compound & space group & functional & mean atomic volume [A^3/atom] \\
\hline
tetragonal ZnSc2SnN4 & I-4, No. 82 & DFT-HSE06 & 14 \\